DFT results

NiAu2Zn in Fm-3m by r²SCAN => conventional cell volume (16 atoms) 234.3 Å³
tetragonal Tl3Mg2F7 in I4/mmm, tetragonal by r²SCAN => conventional cell volume 364.8 Å³, number of atoms in the cell 24
hexagonal Fe2BP3O12 in P63/m, hexagonal by PBE => unit cell volume (Z = 2) 434.2 Å³
Sc3NiCuSi in Cmc21 by r²SCAN => volume of the conventional unit cell (Z = 4) 417.4 Å³
orthorhombic Rb2TlAs in Amm2, orthorhombic by PBEsol => conventional cell volume 310.7 Å³, number of formula units Z 2
tetragonal Co2PtPd5 in P4/mmm, tetragonal by PBEsol => unit cell volume 109.9 Å³, number of atoms in the cell 8
trigonal Ca2YSe3 in P-3m1, trigonal by HISS => volume of the unit cell (6 atoms) 150.3 Å³
tetragonal Cu2Ag2SnSb in P4mm, tetragonal by LDA => volume of the conventional unit cell 103.8 Å³, number of formula units Z 1
cubic Ta3As in Pm-3n, cubic by HSEsol => cell volume V (Z = 2) 131.6 Å³
KB3O5 in P21/c by vdW-DF3-opt2 => cell volume 1288 Å³, number of atoms in the cell 108
cubic Ca3SnTe4 in Pm-3m, cubic by r2SCAN+rVV10 => unit cell volume 255.5 Å³, number of atoms in the cell 8
orthorhombic CsPbI2Br in Pnma, orthorhombic by PBEsol => cell volume V 877.8 Å³, number of formula units Z 4, volume per atom 43.89 Å³
TiSi in Cmmm by RPBE => conventional cell volume (4 atoms) 59.61 Å³
tetragonal RbPbBrCl2 in P4/mbm, tetragonal by r2SCAN+rVV10 => conventional cell volume (10 atoms) 345.3 Å³
trigonal In2PAs in P3m1, trigonal by GFN1-xTB (tight binding) => cell volume V 327.3 Å³, number of formula units Z 3, volume per atom 27.27 Å³
orthorhombic LuNiGa2 in Cmcm, orthorhombic by r²SCAN => cell volume V 259.7 Å³, number of atoms in the cell 16, volume per atom 16.23 Å³
tetragonal Hg2ZnTe3 in I-4m2, tetragonal by PET-MAD-S 1.6 (machine-learned potential) => volume of the unit cell 396.3 Å³, number of atoms in the cell 12
rhombohedral Ti4MoC5 in R-3m, rhombohedral by PBE => unit-cell volume (hexagonal axes, Z = 3) 306.1 Å³
orthorhombic ordered CdSe0.25Te0.75 in Pmm2, orthorhombic by Stillinger-Weber (force field) => unit cell volume 258.5 Å³, number of atoms in the cell 8
Hf2ZrC3 in P-3m1 by LDA => unit cell volume 73.00 Å³, number of atoms in the cell 6, volume per atom 12.17 Å³
Rb2KInI3Br in Pm by r²SCAN => unit cell volume 361.1 Å³, number of formula units Z 1
CdZnSn2As4 in I-4 by r2SCAN+rVV10 => unit cell volume (16 atoms) 422.9 Å³
α-TiCl3 in R-3, rhombohedral by rev-vdW-DF2 => unit cell volume (hexagonal axes) 534.9 Å³, number of formula units Z 6
trigonal ordered Sn0.25Si0.75 in P3m1, trigonal by PBE => conventional cell volume 95.88 Å³, number of atoms in the cell 4